DFT results

Formula  Symmetry  Functional  Remark  Result  experiment
Nb2Mn  Cmmm  r2SCAN meta-GGA  -  density ρ 8.01 g/cm^3; energy above the convex hull of competing phases 7 meV atom⁻¹; cohesive energy 5.38 eV per atom; DOS(E$_{F}$) 0.80 per eV per atom  -
amorphous Al$_{0.63}$Si$_{0.37}$O$_{0.896}$N$_{0.526}$  -  a learned potential  -  density ρ 2.896 g/cm^3; total atomic number density 86.030 atoms/nm³; ⟨CN_cation⟩ 4.197  -
SrYBS4  P21/m  r2SCAN meta-GGA  -  density ρ 3.57 g/cm^3  -
amorphous Ni63W20B17  -  r2SCAN meta-GGA  a learned potential made the glass  density ρ 11.6 g/cm^3  -
CaSO4  I-4  r2SCAN meta-GGA  -  density ρ 2.98 g/cm^3; cohesive energy 4.99 eV per atom  CaSO4 (Cmcm): cohesive energy 2887.8 kJ/mol, or 4.9883 eV per atom (298.15 K, enthalpy of atomisation at 298 K); CaSO4 (anhydrite, Cmcm): density 3 g/cm³
LaRuSi2  P21/m  r2SCAN meta-GGA  -  density ρ 6.42 g/cm^3; energy above the convex hull of competing phases -25 meV atom⁻¹; cohesive energy 5.77 eV per atom; DOS(E$_{F}$) 0.42 per eV per atom  -
Ni5VO4(BO3)2  Pmc21  r2SCAN+U  -  density ρ 5.22 g/cm^3; energy above the convex hull of competing phases 24 meV atom⁻¹; DOS(E$_{F}$) 0.16 per eV per atom  -
tetragonal O$_{3}$Ta$_{2}$  P4/mmm, #123  r2SCAN meta-GGA  -  density ρ 9.85 g/cm^3; energy above the convex hull of competing phases 78 meV atom⁻¹; cohesive energy 7.42 eV per atom; DOS(E$_{F}$) 0.15 per eV per atom  -
orthorhombic AlMg$_{3}$PSb$_{2}$  C222$_{1}$, #20  r2SCAN+rVV10  -  density ρ 3.38 g/cm^3; energy above the convex hull of competing phases 131 meV atom⁻¹; cohesive energy 3.05 eV per atom  -
monoclinic AlGa$_{4}$In$_{3}$S$_{8}$Se$_{12}$  P2, #3  r2SCAN+rVV10  -  density ρ 4.59 g/cm^3; energy above the convex hull of competing phases 101 meV atom⁻¹; cohesive energy 3.36 eV per atom  -
tetragonal BiPd$_{6}$Ti  P4/mmm, #123  r2SCAN+rVV10  -  density ρ 11.78 g/cm^3; energy above the convex hull of competing phases 15 meV atom⁻¹; cohesive energy 4.71 eV per atom; DOS(E$_{F}$) 0.46 per eV per atom  -
In  Fm-3m  r2SCAN meta-GGA  -  density ρ 7.27 g/cm^3  In (I4/mmm): density 7.279 g/cm³ (initial density of shock samples)
amorphous Si70Ge16Al14 oxide  -  r2SCAN+rVV10  a learned potential made the glass  density ρ 2.549 g/cm^3; Young modulus 63.560 GPa; ⟨CN_cation⟩ 4.005; average distance between bonded atoms 1.657 Å; formation energy -2.760 eV per atom  -
rhombohedral CrMoTi$_{2}$  R$\bar{3}$m, #166  r2SCAN meta-GGA  -  density ρ 6.46 g/cm^3; energy above the convex hull of competing phases 48 meV atom⁻¹; cohesive energy 4.64 eV per atom; DOS(E$_{F}$) 0.71 per eV per atom  -
orthorhombic Lu$_{2}$Pd$_{2}$Si  Immm, #71  r2SCAN meta-GGA  -  density ρ 10.29 g/cm^3; mean NN distance 2.664 Å; a-axis lattice constant 4.215 Å; cell length b 5.451 Å; length of lattice vector c 8.303 Å; ⟨d$_{NN}$⟩ (Lu site, 15-fold coordination) 3.206 Å  -
LaIr2Ga3  P6/mmm  r2SCAN meta-GGA  -  density ρ 11.22 g/cm^3; energy above the convex hull of competing phases 149 meV atom⁻¹; cohesive energy 5.08 eV per atom; DOS(E$_{F}$) 0.62 per eV per atom  -